Calculated properties

Hole-type charge carriers in Ba4YCuW2O12 (P4/mmm, #123) was studied in r2SCAN + spin-orbit coupling (remark: The undoped crystal's own electrons and holes change the coefficient by 10 μV/K or more up to 10²⁰ per cm³ at 300 K, up to 10²¹ at 600 K and up to 10²¹ at 900 K, and the second set's often at heavier doping and lower temperature too. Those values, of which some even have their sign reversed, hang on the gap, and on giving electrons and holes the same relaxation time. r2SCAN usually makes a gap too narrow. HSE06 gives these bands a gap of 1.37 eV), where its thermoelectric power at 600 K and a carrier density of 1e+18 cm⁻³ equals -57 μV K⁻¹, its thermoelectric power at 600 K and a carrier density of 1e+19 cm⁻³ equals -48 μV K⁻¹, its thermoelectric power at 600 K and a carrier density of 1e+20 cm⁻³ equals 49 μV K⁻¹ and its thermoelectric power at 600 K and a carrier density of 1e+21 cm⁻³ equals 150 μV K⁻¹.

Holes in MgTa2N4 (Cmcm) was studied in HSE06 + spin-orbit coupling, where its thermoelectric power at 600 K and a carrier density of 1e+18 cm⁻³ equals 504 μV K⁻¹, its thermoelectric power at 600 K and a carrier density of 1e+19 cm⁻³ equals 311 μV K⁻¹, its thermoelectric power at 600 K and a carrier density of 1e+20 cm⁻³ equals 160 μV K⁻¹ and its thermoelectric power at 600 K and a carrier density of 1e+21 cm⁻³ equals 103 μV K⁻¹.

Conduction electrons in SrSnP (P4/nmm, #129) was studied in r2SCAN + spin-orbit coupling (remark: The undoped crystal's own electrons and holes change the coefficient by 10 μV/K or more up to 10²¹ per cm³ at 300 K, up to 10²¹ at 600 K and up to 10²¹ at 900 K, and the second set's often at heavier doping and lower temperature too. Those values hang on the overlap, and on giving electrons and holes the same relaxation time. r2SCAN can close a real gap. HSE06 gives these bands no gap), where its thermoelectric power at 600 K and a carrier density of 1e+18 cm⁻³ equals -6 μV K⁻¹ and its thermoelectric power at 600 K and a carrier density of 1e+19 cm⁻³ equals -6 μV K⁻¹.

Conduction electrons in ordered In0.5Al0.5N (Pna21, #33) was studied in r2SCAN + spin-orbit coupling, where its thermoelectric power at 600 K and a carrier density of 1e+18 cm⁻³ equals -390 μV K⁻¹, its thermoelectric power at 600 K and a carrier density of 1e+19 cm⁻³ equals -202 μV K⁻¹ and its thermoelectric power at 600 K and a carrier density of 1e+20 cm⁻³ equals -67 μV K⁻¹.

Within r2SCAN + spin-orbit coupling, hole-type charge carriers in Yb4As2O (I4/mmm, #139) (remark: The undoped crystal's own electrons and holes change the coefficient by 10 μV/K or more up to 10²¹ per cm³ at 300 K, up to 10²¹ at 600 K and up to 10²¹ at 900 K, and the second set's often at heavier doping and lower temperature too. Those values, of which some even have their sign reversed, hang on the overlap, and on giving electrons and holes the same relaxation time. r2SCAN can close a real gap; The holes are so heavy that they may hop rather than move in bands, which the calculation assumes) is found to have a thermoelectric power at 600 K and a carrier density of 1e+18 cm⁻³ of -115 μV K⁻¹, a thermoelectric power at 600 K and a carrier density of 1e+19 cm⁻³ of -115 μV K⁻¹, a thermoelectric power at 600 K and a carrier density of 1e+20 cm⁻³ of -116 μV K⁻¹ and a thermoelectric power at 600 K and a carrier density of 1e+21 cm⁻³ of -127 μV K⁻¹.

Within r2SCAN + spin-orbit coupling, conduction electrons in ordered Zr0.5Ti0.5O2 (P1, #1) (remark: The electrons are so heavy that they may hop rather than move in bands, which the calculation assumes) is found to have a thermoelectric power at 600 K and a carrier density of 1e+18 cm⁻³ of -775 μV K⁻¹, a thermoelectric power at 600 K and a carrier density of 1e+19 cm⁻³ of -577 μV K⁻¹, a thermoelectric power at 600 K and a carrier density of 1e+20 cm⁻³ of -378 μV K⁻¹ and a thermoelectric power at 600 K and a carrier density of 1e+21 cm⁻³ of -179 μV K⁻¹.

Conduction electrons in Ca10(PO4)6Se (P-3, #147) was studied in HSE06 + spin-orbit coupling, where its thermoelectric power at 600 K and a carrier density of 1e+18 cm⁻³ equals -569 μV K⁻¹, its thermoelectric power at 600 K and a carrier density of 1e+19 cm⁻³ equals -372 μV K⁻¹, its thermoelectric power at 600 K and a carrier density of 1e+20 cm⁻³ equals -189 μV K⁻¹ and its thermoelectric power at 600 K and a carrier density of 1e+21 cm⁻³ equals -51 μV K⁻¹.

Within HSE06 + spin-orbit coupling, hole-type charge carriers in phenakite (beryllium silicate) is found to have a thermoelectric power at 600 K and a carrier density of 1e+18 cm⁻³ of 791 μV K⁻¹, a thermoelectric power at 600 K and a carrier density of 1e+19 cm⁻³ of 593 μV K⁻¹, a thermoelectric power at 600 K and a carrier density of 1e+20 cm⁻³ of 395 μV K⁻¹ and a thermoelectric power at 600 K and a carrier density of 1e+21 cm⁻³ of 204 μV K⁻¹.

Electrons in Pt2NiGe (Fmmm) was studied in r2SCAN + spin-orbit coupling (remark: The undoped crystal's own electrons and holes change the coefficient by 10 μV/K or more up to 10²¹ per cm³ at 300 K, up to 10²¹ at 600 K and up to 10²¹ at 900 K, and the second set's often at heavier doping and lower temperature too. Those values, of which some even have their sign reversed, hang on the overlap, and on giving electrons and holes the same relaxation time. HSE06 gives these bands no gap), where its thermoelectric power at 600 K and a carrier density of 1e+18 cm⁻³ equals 19 μV K⁻¹, its thermoelectric power at 600 K and a carrier density of 1e+19 cm⁻³ equals 19 μV K⁻¹, its thermoelectric power at 600 K and a carrier density of 1e+20 cm⁻³ equals 15 μV K⁻¹ and its thermoelectric power at 600 K and a carrier density of 1e+21 cm⁻³ equals -29 μV K⁻¹.

Within r2SCAN + spin-orbit coupling, hole-type charge carriers in double perovskite Ba2LuNbO6 is found to have a thermoelectric power at 600 K and a carrier density of 1e+18 cm⁻³ of 804 μV K⁻¹, a thermoelectric power at 600 K and a carrier density of 1e+19 cm⁻³ of 605 μV K⁻¹, a thermoelectric power at 600 K and a carrier density of 1e+20 cm⁻³ of 408 μV K⁻¹ and a thermoelectric power at 600 K and a carrier density of 1e+21 cm⁻³ of 217 μV K⁻¹.

Conduction electrons in cubic calcium metatantalate was studied in r2SCAN + spin-orbit coupling, where its thermoelectric power at 600 K and a carrier density of 1e+18 cm⁻³ equals -616 μV K⁻¹, its thermoelectric power at 600 K and a carrier density of 1e+19 cm⁻³ equals -419 μV K⁻¹, its thermoelectric power at 600 K and a carrier density of 1e+20 cm⁻³ equals -233 μV K⁻¹ and its thermoelectric power at 600 K and a carrier density of 1e+21 cm⁻³ equals -94 μV K⁻¹.

Within HSE06 + spin-orbit coupling, conduction electrons in La3Si3Cl2 (C2/m, #12) is found to have a thermoelectric power at 600 K and a carrier density of 1e+18 cm⁻³ of -12 μV K⁻¹, a thermoelectric power at 600 K and a carrier density of 1e+19 cm⁻³ of -11 μV K⁻¹, a thermoelectric power at 600 K and a carrier density of 1e+20 cm⁻³ of -11 μV K⁻¹ and a thermoelectric power at 600 K and a carrier density of 1e+21 cm⁻³ of -10 μV K⁻¹.